Simulation summary

r²SCAN+rVV10 with the gap of HSE06, with independent particles gives MgGe2B12 (Imma) a film's extinction coefficient k at 633 nm of 0.01 and a film's refractive index n at 633 nm of 3.24.